First-principles data

crystal; symmetry; method; mixing enthalpy with respect to P63mc GaP and P63mc AlP [meV/atom]
trigonal Al5GaP6; P31m, No. 157; PET-OMat-S (machine-learned potential); 0.892